Simulation summary

* Ga2 Ti1 V5 (P-4m2): r2SCAN + SOC μ_orb of Ti (spins ∥ [1 −1 0]) 0.002 μ_B
* CsB9H14 (P-1), holes: HSE06 + SOC (remark: The holes are so heavy that they may hop rather than move in bands, which the calculation assumes) peak thermoelectric power factor per relaxation time at 300 K 5.6 ×10¹⁰ W/(m K² s), peak thermoelectric power factor per relaxation time at 600 K 5.0 ×10¹⁰ W/(m K² s), peak thermoelectric power factor per relaxation time at 900 K 3.9 ×10¹⁰ W/(m K² s)
* monoclinic lutetia (C2/m), 600 K: r²SCAN phonon thermal conductivity 2.6 W/(m·K), lattice thermal conductivity without isotope scattering 2.6 W/(m·K), κ_lat (grain size 100 nm) 2.2 W/(m·K), phononic thermal diffusivity 0.86 mm²/s, constant-volume volumetric heat capacity ρc_v 3.04 MJ/(m³ K), heat-capacity-weighted mean anharmonic linewidth relative to frequency (%) 6.6
* Co1 La1 Mn1 Si2 (I-4m2), (103) surface, top layer Mn, then Si and, on the other side, top layer Co, then Si: r²SCAN average surface energy of the two slab faces 1.32 J/m^2, mean direction-averaged surface stress (tensile positive) 0.3 N/m
* ordered Mg1.5Zn1.5Au (Cmcm): r²SCAN Im ε_inter at ħω = 3 eV 9.5, Im ε_inter at ħω = 5 eV 2.9
* Ga1 Mo1 O6 Zr1 (P42nm): r2SCAN+U electron effective mass for density of states calculations 13 m0, CB effective density of states at 300 K 1.2e+21 cm⁻³, energy of the next same-spin conduction band above the lowest conduction band 0.05 eV, m_h* 6.7 m0, hole density-of-states effective mass 9.4 m0, 300 K effective density of valence-band states N_V 7.2e+20 cm⁻³
* Au5 Sr4 Zn2 (P2/m): r²SCAN CIELAB lightness L* 76, a* value 0.00, b* 0.00, CIELAB chroma C* 1
* o-silicon diphosphide (Pnma), 600 K: r2SCAN+rVV10 phonon thermal conductivity along the a axis 7.3 W/(m·K), lattice thermal conductivity along the b axis 42 W/(m·K), lattice part of the thermal conductivity along c 1.7 W/(m·K)
* Hf1 O6 V2 (Cm): r2SCAN+U C46 5.5 GPa
* AgZnAl6 (Amm2): r²SCAN 4d orbital population per Ag atom (occupied states) 9.7, barycentre of the filled part of the Ag 4d band referenced to the Fermi energy -6.05 eV, 3d orbital population per Zn atom (occupied states) 9.9, barycentre of the filled part of the Zn 3d band referenced to the Fermi energy -8.00 eV, 3p orbital population per Al atom (occupied states) 2.2, barycentre of the filled part of the Al 3p band referenced to the Fermi energy -4.50 eV
* Bi1 Ca1 I1 O2 (Cmcm): r²SCAN bulk-to-shear modulus ratio 2.09, longitudinal sound velocity 3.44 km/s, shear-wave speed c_s 1.86 km/s, Debye-averaged speed of sound 2.08 km/s, Debye temperature 222 K, lower limit of lattice thermal conductivity 0.51 W/(m·K)
* MnFe2B4 (Immm): r2SCAN, with independent particles film extinction coefficient at 365 nm 2.22, film refractive index at 365 nm 2.65
* Na2Te(111) (Fm-3m)/P(010) (Cmce) heterojunction: r2SCAN+rVV10 with HSE06 band edges VBM of Na2Te relative to P -0.387 eV, CBM of Na2Te relative to P 1.94 eV
* Al1 Sn1 Y2 (Amm2): r²SCAN enthalpy of formation -0.71 eV/atom
* C10H12CdN2O8S2 (P21/c): r2SCAN+rVV10 E(VB) − E(VB−1) 0.00 eV
* Ag1 Cu2 F8 (P21/c): r²SCAN average electron effective mass 15.00 m0
* rutile GeO2 (P42/mnm), F on O's site next to interstitial H: r²SCAN (remark: at or just beyond a band edge in HSE06) (0/+2) defect level above the top of the valence band 2.88 eV
* Ba1 Ge2 Ir2 La1 (P4mm): PET-OMAD-S (machine-learned potential) atomic volume 24.4 Å³/atom
* Ag1 Ba2 Ga7 (P-4m2): r²SCAN (remark: metallic, and in good metals electrons carry most of the heat) bulk-to-shear modulus ratio 1.75, longitudinal sound velocity 3.85 km/s, shear-wave speed c_s 2.19 km/s, Debye-averaged speed of sound 2.44 km/s, Debye temperature 257 K, lower limit of lattice thermal conductivity 0.57 W/(m·K)
* Ba2 O6 Rb3 U1 (C2/m): HSE calculated VBM–CBM gap 3.25 eV
* Re4O9Cl8 (P-1): r2SCAN+rVV10 shifted to the HSE06 gap absorption threshold for vertical transitions at α = 10 μm⁻¹ 1.65 eV, ideal solar cell efficiency for a 0.5 μm thick absorber with direct absorption only 23.1 %
* aluminum oxide (R-3c), vacancy-mediated lanthanum diffusion on the aluminum sublattice, corundum, q = -3: r²SCAN (remark: The lowest form has the vacancy as far from the guest as the definition allows, so they may repel, and be kept together only by the definition) migration barrier for 3D diffusion 2.70 eV, highest transition-state energy among solute hops 2.49 eV
* Cu1 S10 Ti5 (P-1): r²SCAN (remark: metallic, and in good metals electrons carry most of the heat) bulk-to-shear modulus ratio 1.66, longitudinal sound velocity 5.39 km/s, shear-wave speed c_s 3.12 km/s, Debye-averaged speed of sound 3.46 km/s, Debye temperature 390 K, lower limit of lattice thermal conductivity 0.93 W/(m·K)
* VO(SO4)·6H2O (P-1): r2SCAN+U+rVV10 hull distance 1 meV per atom, density 2.08 g/cm³ [expt.: VOSO4(H2O)6 (stanleyite): density 2.01 g/cm³ (X-ray cell)]
* Cd4 Ga1 N2 Zn1 (P-6m2): PET-OMat-S (machine-learned potential) (remark: without LO-TO splitting) maximum zone-center phonon frequency (no LO-TO splitting) 327 cm^-1
* chalcopyrite copper aluminum sulfide (I-42d): DD-r2SCANH with spin-orbit coupling calculated VBM–CBM gap 3.47 eV [expt.: band gap 3.49 eV (chalcopyrite, 300 K, direct, electroreflectance)]
* As1 Au1 Te1 (P-1): r2SCAN+rVV10 area-normalized exfoliation energy 30.5 meV/Å^2, energy per atom required to isolate a layer from the bulk 134 meV per atom, monolayer density of states at the Fermi level 0.32 per eV per atom, monolayer work function 4.20 eV, monolayer thickness between outermost atomic centers 4.01 angstrom
* Hg2 In4 Rb1 (Cmmm), (131) surface: r2SCAN+rVV10 WF 3.45 eV
* Fe3 Nb1 Ta2 (P4/mmm): r²SCAN CIELAB lightness L* 78, a* value 1, b* -1, CIELAB chroma C* 1
* BaAg6As2 (P4/mmm): r²SCAN spectral position of the reflectivity minimum 420 nm, reflectivity at the dip 41 %
* Cu1 Ga2 Te4 (Ama2): GGA-PBEsol calculated VBM–CBM gap 0.00 eV
* In2 O8 Pb1 Pu1 (Cmmm): r²SCAN splitting between the top valence band and the next same-spin band 0.58 eV